rhombohedral Sc3Mg5Cu5Sn8 [R3m, rhombohedral] was studied in r²SCAN, where its calculated band gap equals 0.00 eV. Within r2SCAN+rVV10, rhombohedral AgPbSeF [R-3m, rhombohedral] is found to have a calculated band gap of 1.26 eV.